PuNaKBr6 (space group #163) by r²SCAN+rVV10 → volume of the unit cell 634.5 Å³, number of atoms in the cell 18
AlIn4CuTe8 (space group #111) by PET-OMat-S (machine-learned potential) → volume of the unit cell (Z = 1) 494.3 Å³, volume per atom 35.31 Å³
MnFeCo4Ge2 (space group Amm2) by r2SCAN meta-GGA → volume of the unit cell (Z = 2) 185.9 Å³
CuAcOSe (space group #129) by r²SCANh → volume of the unit cell 155.6 Å³, number of formula units Z 2, volume per atom 19.45 Å³
TcSi (space group #221) by r2SCAN meta-GGA → volume of the unit cell (2 atoms) 25.60 Å³
Al7Zr4B (space group #187) by PET-OMAD-S (machine-learned potential) → volume of the unit cell 202.5 Å³, number of formula units Z 1, volume per atom 16.88 Å³
IrRuSi4 (space group #166) by DFT (PBE) → volume of the unit cell (hexagonal axes, 18 atoms) 277.8 Å³, volume per atom 15.43 Å³
Zn4PbS3Te2 (space group #139) by DFT (PBEsol) → volume of the unit cell 416.8 Å³, number of atoms in the cell 20
IrSbS (space group #31) by r²SCAN+rVV10 → volume of the unit cell 115.3 Å³, number of atoms in the cell 6, volume per atom 19.21 Å³
CuSbSn (space group R-3m) by PET-OMat-S (machine-learned potential) (remark: doubtful: it relaxed to a cell whose proportions differ from the given one's by over 8%) → volume of the unit cell (hexagonal axes, Z = 6) 421.8 Å³, volume per atom 23.44 Å³
GaAl5Si6P6 (space group #8) by PET-OMat-S (machine-learned potential) → volume of the unit cell (Z = 2) 748.5 Å³
BiNa3S4 (space group #217) by r2SCAN meta-GGA → volume of the unit cell 377.3 Å³, number of atoms in the cell 16